DFT-r2SCAN run on LaZrCo2Ge2 (#164) finished: unit-cell volume (Z = 1) = 110.2 Å³
SevenNet-l3i5 (machine-learned potential) run on BeZnSe2 (#122) finished: unit-cell volume (Z = 4) = 326.7 Å³
DFT-r2SCAN run on Ta8Ni3Pt (I4122) finished: unit-cell volume (Z = 4) = 768.2 Å³
r²SCAN+rVV10 run on Cu3AsP (#164) finished: unit-cell volume (Z = 8) = 598.0 Å³